Task: estimate the DFT-r2SCAN result for PaRbAs2 (R-3m).
Answer: unit-cell volume (hexagonal axes) 379.3 Å³ and number of formula units Z 3

Task: estimate the DFT-PBEsol result for AuKRb2O (P4/mmm).
Answer: unit-cell volume (5 atoms) 155.1 Å³